First-principles data

When MgAl (space group R-3m) is calculated with PET-OMat-S (machine-learned potential), the volume of the conventional unit cell (hexagonal axes, 6 atoms) is 116.7 Å³.
When AuNPtSr2 (space group P4/mmm) is calculated with LDA, the volume of the conventional unit cell (Z = 1) is 104.9 Å³.
When GeTeTh (space group I4/mmm) is calculated with SevenNet-0 (machine-learned potential), the volume of the conventional unit cell (12 atoms) is 329.7 Å³.
We ran BEEF-vdW on U3Si (space group I4/mcm) and found that its volume of the conventional unit cell is 310.6 Å³, its number of atoms in the cell is 16 and its volume per atom is 19.41 Å³.
We ran rigid-ion Morse (force field) on O4SiZr (space group F-43m) and found that its volume of the conventional unit cell (24 atoms) is 585.0 Å³.
When NbS2Sn (space group P6_3/mmc) is calculated with r2SCAN, the volume of the conventional unit cell (8 atoms) is 168.9 Å³.
When As2Cu2GeSiZr2 (space group P-4m2) is calculated with r2SCAN, the volume of the conventional unit cell is 131.2 Å³ and the number of formula units Z is 1.
When CaLa3Pt2 (space group Pmc2_1) is calculated with r2SCAN, the volume of the conventional unit cell is 343.2 Å³ and the number of atoms in the cell is 12.
We ran HSE06 on Al2CrNb3Si2 (space group P3m1) and found that its volume of the conventional unit cell is 132.1 Å³, its number of formula units Z is 1 and its volume per atom is 16.52 Å³.
We ran r2SCAN on Co2NiTe4 (space group C2/m) and found that its volume of the conventional unit cell (Z = 2) is 281.7 Å³.
When MoTi (space group P2_1/m) is calculated with PBEsol, the volume of the conventional unit cell is 62.05 Å³ and the number of atoms in the cell is 4.
When hcp Tb is calculated with BEEF-vdW, the volume of the conventional unit cell (2 atoms) is 64.64 Å³ and the volume per atom is 32.32 Å³.
We ran SOGGA on BRu6Si2 (space group P-62m) and found that its volume of the conventional unit cell is 108.8 Å³, its number of formula units Z is 1 and its volume per atom is 12.09 Å³.
When ordered Sn0.25Ge0.625Si0.125 (space group Pmm2) is calculated with PBEsol, the volume of the conventional unit cell (8 atoms) is 202.0 Å³.
We ran r2SCAN on Cu6S8SnW (space group F-43m) and found that its volume of the conventional unit cell (Z = 4) is 1341 Å³ and its volume per atom is 20.96 Å³.
When BaGe2O4 (space group P2_1/c) is calculated with r2SCAN, the volume of the conventional unit cell (Z = 2) is 237.0 Å³ and the volume per atom is 16.93 Å³.
When BaGa2N2Na2O2 (space group P4_2/m) is calculated with r2SCAN, the volume of the conventional unit cell is 253.1 Å³ and the number of atoms in the cell is 18.
We ran PBEsol on CuIrS3 (space group C2/m) and found that its volume of the conventional unit cell (Z = 4) is 332.4 Å³.
We ran r2SCAN on Fe2Mn5 (space group C2/c) and found that its volume of the conventional unit cell (28 atoms) is 372.7 Å³.
When Li7Sn (space group R-3m) is calculated with PBE, the volume of the conventional unit cell (hexagonal axes, 48 atoms) is 894.7 Å³ and the volume per atom is 18.64 Å³.
When O3PbW (space group P1) is calculated with r2SCAN+U, the volume of the conventional unit cell (Z = 4) is 292.4 Å³.
We ran r2SCAN+rVV10 on TaWS4 (space group Pm) and found that its volume of the conventional unit cell (6 atoms) is 112.1 Å³.
When Co2Cu4Pt (space group Imm2) is calculated with r2SCAN, the volume of the conventional unit cell is 169.8 Å³ and the number of formula units Z is 2.
We ran r2SCAN on AgCrGeS4 (space group C2/m) and found that its volume of the conventional unit cell (28 atoms) is 595.6 Å³.
We ran optB88-vdW on BGa3N3P (space group P3m1) and found that its volume of the conventional unit cell is 94.80 Å³ and its number of atoms in the cell is 8.
When AlO6Sr2Ta (space group P4/mmm) is calculated with r2SCAN, the volume of the conventional unit cell is 120.8 Å³ and the number of atoms in the cell is 10.
We ran MACE-MPA-0 (machine-learned potential) on AlCu2InO4 (space group P-3m1) and found that its volume of the conventional unit cell is 98.16 Å³, its number of formula units Z is 1 and its volume per atom is 12.27 Å³.
We ran r2SCAN on AlB2-type B2Y and found that its volume of the conventional unit cell is 36.44 Å³, its number of atoms in the cell is 3 and its volume per atom is 12.15 Å³.
We ran r2SCAN+rVV10 on Br5CuPu (space group C2/c) and found that its volume of the conventional unit cell is 925.1 Å³ and its number of formula units Z is 4.
When MnPtI6 (space group R-3) is calculated with r2SCAN+U, the volume of the conventional unit cell (hexagonal axes) is 823.0 Å³ and the number of atoms in the cell is 24.
When Ag3AlLu2Sc2 (space group P-4m2) is calculated with PBEsol, the volume of the conventional unit cell (Z = 1) is 164.0 Å³.
When PbS2Se4Sn5 (space group C2/m) is calculated with SOGGA, the volume of the conventional unit cell is 606.8 Å³ and the number of atoms in the cell is 24.